First-principles data

Calculations on Zr3C2As (P63/mmc) with r2SCAN yield an energy above the convex hull of 4 meV per atom, a cohesive energy per atom of 6.97 eV/atom, a total density of states (TDOS) at E<sub>F</sub> of 0.33 per eV per atom, a γ<sub>band</sub> of 4.62 mJ/(mol K²) and a theoretical density of 6.74 g/cm^3. With r2SCAN, we obtain for Zn<sub>3</sub>Au<sub>2</sub>Sr (No. 191) an energy above the convex hull of 31 meV per atom, a cohesive energy per atom of 2.63 eV/atom, a total density of states (TDOS) at E<sub>F</sub> of 0.41 per eV per atom, a γ<sub>band</sub> of 5.76 mJ/(mol K²), a theoretical density of 9.65 g/cm^3 and a ΔH<sub>f</sub> (incl. SOC) of -0.463 eV/atom. Calculations on Y<sub>4</sub>LaTe<sub>6</sub> (No. 63) with r2SCAN+rVV10 yield an energy above the convex hull of 21 meV per atom, a cohesive energy per atom of 5.01 eV/atom, a total density of states (TDOS) at E<sub>F</sub> of 0.38 per eV per atom, a γ<sub>band</sub> of 9.8 mJ/(mol K²), a theoretical density of 6.12 g/cm^3 and a ΔH<sub>f</sub> (incl. SOC) of -1.673 eV/atom. Calculations on Ir<sub>5</sub>RuV<sub>2</sub> (No. 55) with r2SCAN yield an energy above the convex hull of 10 meV per atom, a cohesive energy per atom of 6.89 eV/atom, a total density of states (TDOS) at E<sub>F</sub> of 0.59 per eV per atom, a γ<sub>band</sub> of 11.12 mJ/(mol K²), a theoretical density of 17.57 g/cm^3 and a ΔH<sub>f</sub> (incl. SOC) of -0.486 eV/atom.